{"compound": "CsK3As2O5", "space_group": "Cm", "method": "r2SCAN meta-GGA", "average QTAIM charge of Cs [e]": 0.82, "average QTAIM charge of K [e]": 0.85, "average QTAIM charge of As [e]": 1.60, "average QTAIM charge of O [e]": -1.32}
{"compound": "LaCrAs2O8", "space_group": "P-3m1", "method": "r2SCAN+U", "average QTAIM charge of La [e]": 2.29, "average QTAIM charge of Cr [e]": 2.00, "average QTAIM charge of As [e]": 2.89, "average QTAIM charge of O [e]": -1.26}
{"compound": "AlMnY3S7", "space_group": "P63", "method": "r2SCAN meta-GGA", "average QTAIM charge of Y [e]": 2.06, "average QTAIM charge of Mn [e]": 1.20, "average QTAIM charge of Al [e]": 2.36, "average QTAIM charge of S [e]": -1.39}
{"compound": "C10H15NO2S", "space_group": "P21", "method": "r2SCAN+rVV10", "average QTAIM charge of C [e]": 0.01, "average QTAIM charge of H [e]": 0.11, "average QTAIM charge of O [e]": -1.29, "average QTAIM charge of N [e]": -1.61, "average QTAIM charge of S [e]": 2.35}
{"compound": "Al2Cu2Pd2ZrMg", "space_group": "P-4m2", "method": "r2SCAN meta-GGA", "average QTAIM charge of Mg [e]": 1.61, "average QTAIM charge of Zr [e]": 1.61, "average QTAIM charge of Pd [e]": -1.84, "average QTAIM charge of Cu [e]": -0.84, "average QTAIM charge of Al [e]": 1.07}
{"compound": "Zn2Pd4ScY", "space_group": "R-3m", "method": "r2SCAN meta-GGA", "average QTAIM charge of Y [e]": 1.76, "average QTAIM charge of Sc [e]": 1.63, "average QTAIM charge of Pd [e]": -0.94, "average QTAIM charge of Zn [e]": 0.19}
{"compound": "NbMnRhGa", "space_group": "F-43m", "method": "r2SCAN meta-GGA", "average QTAIM charge of Nb [e]": 0.99, "average QTAIM charge of Mn [e]": 0.22, "average QTAIM charge of Rh [e]": -1.14, "average QTAIM charge of Ga [e]": -0.07}
{"compound": "C9H10ClCuNO3P", "space_group": "P-1", "method": "r2SCAN+rVV10", "average QTAIM charge of Cl [e]": -0.67}
{"compound": "BaRhAl11", "space_group": "C2/m", "method": "r2SCAN meta-GGA", "average QTAIM charge of Ba [e]": 1.02, "average QTAIM charge of Rh [e]": -3.38, "average QTAIM charge of Al [e]": 0.21}
{"compound": "ZnRu5Nb4", "space_group": "P4/mmm", "method": "r2SCAN meta-GGA", "average QTAIM charge of Nb [e]": 1.20, "average QTAIM charge of Ru [e]": -1.01, "average QTAIM charge of Zn [e]": 0.23}
{"compound": "TcO2F", "space_group": "Imma", "method": "r2SCAN meta-GGA", "average QTAIM charge of Tc [e]": 2.45, "average QTAIM charge of O [e]": -0.88, "average QTAIM charge of F [e]": -0.69}
{"compound": "Eu3ZnNb2O9", "space_group": "P-3m1", "method": "r2SCAN meta-GGA", "average QTAIM charge of Eu [e]": 1.67, "average QTAIM charge of Zn [e]": 1.41, "average QTAIM charge of Nb [e]": 2.78, "average QTAIM charge of O [e]": -1.33}
{"compound": "CaSrGeS4", "space_group": "P21/m", "method": "r2SCAN meta-GGA", "average QTAIM charge of Sr [e]": 1.59, "average QTAIM charge of Ca [e]": 1.56, "average QTAIM charge of Ge [e]": 1.43, "average QTAIM charge of S [e]": -1.15}
{"compound": "MgPbI4", "space_group": "C2/m", "method": "r2SCAN+rVV10", "average QTAIM charge of Pb [e]": 0.98, "average QTAIM charge of Mg [e]": 1.68, "average QTAIM charge of I [e]": -0.67}
{"compound": "MoV3Hf2", "space_group": "R-3m", "method": "r2SCAN meta-GGA", "average QTAIM charge of Hf [e]": 1.06, "average QTAIM charge of V [e]": -0.16, "average QTAIM charge of Mo [e]": -1.64}
{"compound": "ThK2Br6", "space_group": "P21/c", "method": "r2SCAN+rVV10", "average QTAIM charge of K [e]": 0.86, "average QTAIM charge of Th [e]": 2.44, "average QTAIM charge of Br [e]": -0.69}
{"compound": "MgTaN2", "space_group": "I41/amd", "method": "r2SCAN meta-GGA", "average QTAIM charge of Mg [e]": 1.72, "average QTAIM charge of Ta [e]": 2.27, "average QTAIM charge of N [e]": -1.99}
{"compound": "C6H12N2O8", "space_group": "P21/c", "method": "r2SCAN+rVV10", "average QTAIM charge of C [e]": 1.26, "average QTAIM charge of H [e]": 0.41, "average QTAIM charge of O [e]": -1.26, "average QTAIM charge of N [e]": -1.17}
{"compound": "Pt2SbTe", "space_group": "R3m", "method": "r2SCAN+rVV10", "average QTAIM charge of Pt [e]": -0.52, "average QTAIM charge of Sb [e]": 0.69, "average QTAIM charge of Te [e]": 0.35}
{"compound": "La8As3NS3", "space_group": "R-3m", "method": "r2SCAN+rVV10", "average QTAIM charge of La [e]": 1.51, "average QTAIM charge of As [e]": -1.81, "average QTAIM charge of N [e]": -1.88, "average QTAIM charge of S [e]": -1.55}
{"compound": "CmRhIr", "space_group": "Imma", "method": "r2SCAN meta-GGA", "average Bader charge of Cm [e]": 1.38, "average QTAIM charge of Rh [e]": -0.54, "average QTAIM charge of Ir [e]": -0.85}
{"compound": "Ba2SrTaO6", "space_group": "P21/c", "method": "r2SCAN meta-GGA", "average QTAIM charge of Ba [e]": 1.59, "average QTAIM charge of Sr [e]": 1.59, "average QTAIM charge of Ta [e]": 3.00, "average QTAIM charge of O [e]": -1.30}
{"compound": "Zr6SiTe2", "space_group": "P-62m", "method": "r2SCAN meta-GGA", "average QTAIM charge of Zr [e]": 0.94, "average QTAIM charge of Si [e]": -2.14, "average QTAIM charge of Te [e]": -1.74}
{"compound": "InAuScY", "space_group": "F-43m", "method": "r2SCAN meta-GGA", "average QTAIM charge of Y [e]": 1.64, "average QTAIM charge of Sc [e]": 1.52, "average QTAIM charge of Au [e]": -1.81, "average QTAIM charge of In [e]": -1.35}
{"compound": "IrLa6Br11", "space_group": "C2/m", "method": "r2SCAN+rVV10", "average QTAIM charge of La [e]": 1.74, "average QTAIM charge of Ir [e]": -2.45, "average QTAIM charge of Br [e]": -0.72}
{"compound": "Pt3Cu12Au", "space_group": "P4/mmm", "method": "r2SCAN meta-GGA", "average QTAIM charge of Pt [e]": -0.69, "average QTAIM charge of Cu [e]": 0.22, "average QTAIM charge of Au [e]": -0.57}
{"compound": "Ba4Sr5Ca3", "space_group": "P-1", "method": "r2SCAN meta-GGA", "average QTAIM charge of Ba [e]": 0.37, "average QTAIM charge of Sr [e]": 0.36, "average QTAIM charge of Ca [e]": -1.03}
{"compound": "Au2AgPt3", "space_group": "P-3m1", "method": "r2SCAN meta-GGA", "average QTAIM charge of Pt [e]": -0.12, "average QTAIM charge of Ag [e]": 0.23, "average QTAIM charge of Au [e]": 0.06}
{"compound": "Rh2SnAs", "space_group": "Pmn21", "method": "r2SCAN meta-GGA", "average QTAIM charge of Rh [e]": -0.37, "average QTAIM charge of Sn [e]": 0.73, "average QTAIM charge of As [e]": 0.02}
{"compound": "Al10PdBa3O20", "space_group": "C2/m", "method": "r2SCAN meta-GGA", "average QTAIM charge of Ba [e]": 1.64, "average QTAIM charge of Pd [e]": 1.50, "average QTAIM charge of Al [e]": 2.57, "average QTAIM charge of O [e]": -1.60}
{"compound": "Rb2Sr(SeO3)2", "space_group": "R-3m", "method": "r2SCAN meta-GGA", "average QTAIM charge of Rb [e]": 0.88, "average QTAIM charge of Sr [e]": 1.65, "average QTAIM charge of Se [e]": 1.94, "average QTAIM charge of O [e]": -1.22}
{"compound": "Ni5Cr3", "space_group": "Cmmm", "method": "r2SCAN meta-GGA", "average QTAIM charge of Cr [e]": 0.66, "average QTAIM charge of Ni [e]": -0.40}